DFT results

Calculations on cubic BaTiO3 (Pm-3m) with PBEsol yield a conventional cell volume of 63.25 Å³ and a number of formula units Z of 1.
With PBEsol, we obtain for Ba4Mg2AgAuSn4 (Imm2) (remark: doubtful: it relaxed to a cell whose proportions differ from the given one's by over 8%) a unit cell volume of 763.6 Å³ and a number of atoms in the cell of 24.
Calculations on Ti5Ir4Al (P4/mmm) with LDA yield a conventional cell volume (10 atoms) of 145.1 Å³ and a volume per atom of 14.51 Å³.
With HSE06, we obtain for Ca2Ge (Pnma) a conventional cell volume (Z = 4) of 338.4 Å³ and a volume per atom of 28.20 Å³.
With revTPSS, we obtain for cubic InN a cell volume (8 atoms) of 127.2 Å³.
Calculations on MnMo2CoGe2 (P3m1) with SevenNet-l3i5 (machine-learned potential) yield a conventional cell volume of 82.64 Å³, a number of formula units Z of 1 and a volume per atom of 13.77 Å³.
Calculations on CdZn2O3 (P3m1) with PET-OMat-S+D3(BJ) (machine-learned potential) yield a conventional cell volume of 162.2 Å³ and a number of atoms in the cell of 12.
Calculations on Be3CrN4 (Pmn21) with r²SCAN yield a unit-cell volume (16 atoms) of 131.4 Å³.
Calculations on YScGaN3 (Pm) with r²SCAN yield a cell volume V of 145.0 Å³ and a number of atoms in the cell of 12.
Calculations on Y5ZrAl3Si6 (Cmmm) with r²SCAN yield a cell volume V (60 atoms) of 1181 Å³.
Calculations on 1T-HfS2 (P-3m1) with rVV10 yield a unit cell volume of 68.16 Å³, a number of atoms in the cell of 3 and a volume per atom of 22.72 Å³.
Calculations on Bi2Te3 (Fmm2) with r²SCAN+D3(BJ) yield a unit cell volume (Z = 4) of 717.3 Å³.
Calculations on chalcopyrite AgInSe2 with r²SCAN yield a unit cell volume (Z = 4) of 449.1 Å³ and a volume per atom of 28.07 Å³.
With r²SCAN+rVV10, we obtain for RbRu2O5(OH) (Cm) a conventional cell volume (20 atoms) of 298.2 Å³ and a volume per atom of 14.91 Å³.
Calculations on Ba2PN3 (Cmcm) with r²SCAN yield a cell volume of 414.2 Å³, a number of formula units Z of 4 and a volume per atom of 17.26 Å³.
With PBE, we obtain for V3Cr3B (Fd-3m) a unit cell volume (112 atoms) of 1345 Å³ and a volume per atom of 12.01 Å³.
With r²SCAN, we obtain for Sr2MgRh4P3 (P-4m2) a unit cell volume of 172.9 Å³ and a number of atoms in the cell of 10.
With PET-MAD-S 1.6 (machine-learned potential), we obtain for SiO2 (P6222) a unit cell volume (Z = 3) of 123.0 Å³ and a volume per atom of 13.67 Å³.
With HSE06, we obtain for spinel MnGa2O4 (remark: not the ground state) a cell volume V (56 atoms) of 606.0 Å³.
Calculations on CaGa2Al2 (P4/nmm) with r²SCAN yield a unit cell volume (Z = 2) of 200.6 Å³.
With PBEsol, we obtain for LiScN2Br2 (P21/c) a unit cell volume (12 atoms) of 270.6 Å³ and a volume per atom of 22.55 Å³.
With CHGNet 0.3.0 (machine-learned potential), we obtain for La2ZnTiO6 (R-3) a unit cell volume (hexagonal axes) of 378.2 Å³ and a number of atoms in the cell of 30.
With MACE-MPA-0+D3(BJ) (machine-learned potential), we obtain for SrNbNO2 (Ima2) a unit cell volume (20 atoms) of 270.8 Å³ and a volume per atom of 13.54 Å³.
Calculations on SbBO3 (R3c) with r²SCAN yield a unit-cell volume (hexagonal axes, Z = 6) of 424.2 Å³ and a volume per atom of 14.14 Å³.